Calculated properties

formula	space group	system	method	remark	result
SrCaMgSbAs	Cmc2₁, orthorhombic	V_Ca	r²SCAN+rVV10 with HSE06 band edges	further charges may be stable	zero-phonon line energy E_ZPL for capture of an electron by the defect with charge +2 1.01 eV; relaxation energy for electron capture in charge state +2 0.46 eV; average phonon energy ⟨ħω⟩ for electron trapping at a defect of charge +2 15 meV; lower-bound estimate of the Huang–Rhys parameter S for electron trapping in charge state +2 31.2; classical electron capture barrier for charge state +2 0.17 eV; E_em (radiative e⁻ capture, initial charge +2) 0.55 eV
Cu₂HfTe₃	C2/m, monoclinic	Nb_Hf	r²SCAN with HSE06 band edges	-	zero-phonon line energy E_ZPL for capture of an electron by the defect with charge +1 0.39 eV; relaxation energy for electron capture in charge state +1 0.09 eV; E_em (radiative e⁻ capture, initial charge +1) 0.30 eV; emission FWHM at room temperature for electron capture in charge state +1 0.16 eV
Mg₃CdTe₄	P4̄m2, tetragonal	Li_Cd	r²SCAN+rVV10 with HSE06 band edges	further charges may be stable	zero-phonon line energy E_ZPL for capture of an electron by the defect with charge 0 2.15 eV; relaxation energy for electron capture in charge state 0 0.44 eV; average phonon energy ⟨ħω⟩ for electron trapping at a defect of charge 0 23 meV; lower-bound estimate of the Huang–Rhys parameter S for electron trapping in charge state 0 19.1; classical electron capture barrier for charge state 0 1.70 eV; E_em (radiative e⁻ capture, initial charge 0) 1.72 eV
Zn₄TeSe₃	P4̄3m, cubic	Seᵢ	r²SCAN+rVV10 with HSE06 band edges	-	ZPL energy for hole capture by the -2 charge state 1.74 eV; Franck–Condon shift for hole capture at charge -2 0.73 eV; ⟨ħω⟩ (h⁺ capture, initial q = -2) 10 meV; lower-bound Huang-Rhys factor for capture of a hole by the defect with charge -2 70.4; classical barrier for nonradiative hole capture in charge state -2 0.35 eV; emission peak energy for radiative hole capture in charge state -2 1.01 eV
H-type lanthanum disilicate	-	Laᵢ	r²SCAN with HSE06 band edges	further charges may be stable	ZPL energy for hole capture by the +2 charge state 4.58 eV; Franck–Condon shift for hole capture at charge +2 0.75 eV; ⟨ħω⟩ (h⁺ capture, initial q = +2) 64 meV; lower-bound Huang-Rhys factor for capture of a hole by the defect with charge +2 11.6; classical barrier for nonradiative hole capture in charge state +2 4.90 eV; emission peak energy for radiative hole capture in charge state +2 3.83 eV
Ge4Se3S	P-1	Zr on Ge's site, site 2i at 0.24 0.62 0.62	r²SCAN+rVV10 with HSE06 band edges	further charges may be stable	zero-phonon line energy E_ZPL for capture of an electron by the defect with charge +2 0.90 eV; relaxation energy for electron capture in charge state +2 0.20 eV; average phonon energy ⟨ħω⟩ for electron trapping at a defect of charge +2 18 meV; lower-bound estimate of the Huang–Rhys parameter S for electron trapping in charge state +2 11.2; classical electron capture barrier for charge state +2 0.63 eV; E_em (radiative e⁻ capture, initial charge +2) 0.71 eV
SrGeTeO₆	P312, trigonal	Cr_Te	r²SCAN with HSE06 band edges	further charges may be stable	ZPL energy for hole capture by the -1 charge state 2.60 eV; Franck–Condon shift for hole capture at charge -1 0.83 eV; ⟨ħω⟩ (h⁺ capture, initial q = -1) 67 meV; lower-bound Huang-Rhys factor for capture of a hole by the defect with charge -1 12.3; classical barrier for nonradiative hole capture in charge state -1 0.94 eV; emission peak energy for radiative hole capture in charge state -1 1.77 eV
magnesium oxide (MgO)	Fm3̄m, cubic	Niᵢ	hybrid DFT (HSE06)	further charges may be stable	ZPL energy for hole capture by the 0 charge state 4.24 eV; Franck–Condon shift for hole capture at charge 0 1.42 eV; ⟨ħω⟩ (h⁺ capture, initial q = 0) 63 meV; classical barrier for nonradiative hole capture in charge state 0 1.40 eV; emission peak energy for radiative hole capture in charge state 0 2.82 eV; free-to-bound emission linewidth at room temperature (hole capture in charge state 0) 0.77 eV
IrSb2	P21/c	Se on Sb's site, site 4e at 0.16 0.64 0.32	r²SCAN with HSE06 band edges	further charges may be stable	ZPL energy for hole capture by the -1 charge state 0.50 eV; Franck–Condon shift for hole capture at charge -1 0.17 eV; ⟨ħω⟩ (h⁺ capture, initial q = -1) 15 meV; lower-bound Huang-Rhys factor for capture of a hole by the defect with charge -1 11.2; classical barrier for nonradiative hole capture in charge state -1 0.17 eV; emission peak energy for radiative hole capture in charge state -1 0.33 eV
Cu2MgSnTe4	I-42m	Sn on Mg's site	r²SCAN+rVV10 with HSE06 band edges	further charges may be stable	ZPL energy for hole capture by the 0 charge state 0.56 eV; Franck–Condon shift for hole capture at charge 0 0.20 eV; ⟨ħω⟩ (h⁺ capture, initial q = 0) 13 meV; lower-bound Huang-Rhys factor for capture of a hole by the defect with charge 0 16.4; classical barrier for nonradiative hole capture in charge state 0 0.15 eV; emission peak energy for radiative hole capture in charge state 0 0.35 eV
GaAl₇N₈	Cm, monoclinic	C_N, 2a site at (0.81, 0, 1)	hybrid DFT (HSE06)	-	zero-phonon line energy E_ZPL for capture of an electron by the defect with charge 0 3.68 eV; relaxation energy for electron capture in charge state 0 0.73 eV; average phonon energy ⟨ħω⟩ for electron trapping at a defect of charge 0 73 meV; lower-bound estimate of the Huang–Rhys parameter S for electron trapping in charge state 0 10.0; classical electron capture barrier for charge state 0 2.96 eV; E_em (radiative e⁻ capture, initial charge 0) 2.95 eV
magnesium cyanamide (MgCN₂)	R3̄m, rhombohedral	Li_Mg	r²SCAN with HSE06 band edges	further charges may be stable	zero-phonon line energy E_ZPL for capture of an electron by the defect with charge 0 4.14 eV; relaxation energy for electron capture in charge state 0 0.75 eV; average phonon energy ⟨ħω⟩ for electron trapping at a defect of charge 0 57 meV; lower-bound estimate of the Huang–Rhys parameter S for electron trapping in charge state 0 13.3; classical electron capture barrier for charge state 0 3.80 eV; E_em (radiative e⁻ capture, initial charge 0) 3.39 eV